orthorhombic CaPtGa (Pnma); r2SCAN; volume of the unit cell: 237.6 Å³; number of atoms in the cell: 12
rhombohedral W$_{2}$Co$_{3}$Ag (R$\bar{3}$m); MACE-MPA-0 (machine-learned potential); cell volume V (hexagonal axes): 239.9 Å³; number of formula units Z: 3; volume per atom: 13.33 Å³
cristobalite-type germanium dioxide (P4$_{1}$2$_{1}$2); MACE-MPA-0+D3(BJ) (machine-learned potential); volume of the conventional unit cell: 178.9 Å³; number of formula units Z: 4; volume per atom: 14.91 Å³
rhombohedral Sc$_{2}$O$_{3}$ (scandium oxide) (R$\bar{3}$c); PBE; volume of the conventional unit cell (hexagonal axes): 356.7 Å³; number of atoms in the cell: 30
MgGeP2 (I-42d); PBEsol; unit-cell volume (16 atoms): 351.0 Å³
monoclinic CaAg$_{2}$MnCl$_{6}$ (P2$_{1}$/m); r2SCAN+U; unit cell volume: 490.6 Å³; number of atoms in the cell: 20
MgZn3Se3Te (R3m); PBEsol; unit cell volume (hexagonal axes): 593.1 Å³; number of formula units Z: 3; volume per atom: 24.71 Å³
ScSb3Se3Te3 (R3m); PBE+D3(BJ); cell volume V (hexagonal axes): 840.2 Å³; number of atoms in the cell: 30
trigonal MoTiSe$_{2}$Te$_{2}$ (P3m1); rev-vdW-DF2; cell volume: 141.4 Å³; number of formula units Z: 1
CuBeS2 (I-42d); r2SCAN; unit cell volume (Z = 4): 253.8 Å³
orthorhombic La$_{7}$Co$_{2}$Ga$_{2}$ (Cmmm); r2SCAN; unit cell volume (22 atoms): 637.8 Å³
orthorhombic GaAl$_{2}$MoTe$_{6}$ (Pnma); r2SCAN+rVV10; cell volume V: 1135 Å³; number of formula units Z: 4
orthorhombic Co$_{3}$O$_{4}$ (cobalt(II,III) oxide) (Imma); r2SCAN; conventional cell volume: 521.9 Å³; number of formula units Z: 8
monoclinic MgHgSe$_{2}$ (Cm); r2SCAN; volume of the conventional unit cell: 445.2 Å³; number of formula units Z: 4
monoclinic W$_{2}$Nb$_{2}$Se$_{7}$Te (Pm); r2SCAN+D3(BJ); unit-cell volume: 262.4 Å³; number of formula units Z: 1
K2NiF4-type Ba$_{2}$RuO$_{4}$; r2SCAN; unit-cell volume: 214.3 Å³; number of formula units Z: 2
trigonal Na$_{3}$ClI$_{2}$ (P$\bar{3}$m1); PET-MAD-S 1.6 (machine-learned potential); cell volume V: 175.0 Å³; number of formula units Z: 1
orthorhombic Ba$_{2}$Ni$_{3}$S$_{5}$ (Cmmm); MACE-MPA-0 (machine-learned potential); volume of the conventional unit cell (Z = 2): 462.0 Å³; volume per atom: 23.10 Å³
monoclinic GeSi$_{5}$ (Pm); MACE-MPA-0 (machine-learned potential); cell volume V (12 atoms): 250.4 Å³
Sr4As2O (I4/mmm); PBE; unit cell volume: 392.4 Å³; number of formula units Z: 2
rhombohedral Ni$_{2}$PtSn$_{4}$ (R$\bar{3}$m); r2SCAN+rVV10; unit cell volume (hexagonal axes): 396.3 Å³; number of formula units Z: 3
alpha-cristobalite silica; PBEsol; unit-cell volume: 177.6 Å³; number of formula units Z: 4
monoclinic V$_{2}$SeS$_{3}$ (Pm); r2SCAN+rVV10; conventional cell volume: 109.9 Å³; number of formula units Z: 1
tetragonal Pb$_{4}$Ga$_{4}$GeS$_{12}$ (P$\bar{4}$2$_{1}$c); PBE; volume of the unit cell (Z = 2): 1053 Å³; volume per atom: 25.07 Å³